{"compound": "MgCuP", "space_group": "F-43m", "method": "HSE06", "calculated bandgap [eV]": 1.56}
{"compound": "C15 TaV2", "space_group": "Fd-3m", "method": "HSE06", "calculated bandgap [eV]": 0.00, "experimental value": "band gap 0 eV (C-15, a metal, no gap)"}
{"compound": "Mn2VS6", "space_group": "C2/m", "method": "r2SCAN+rVV10", "calculated bandgap [eV]": 0.00}
{"compound": "Zn2GeSiAs4", "space_group": "I-4", "method": "HSE06", "calculated bandgap [eV]": 1.42}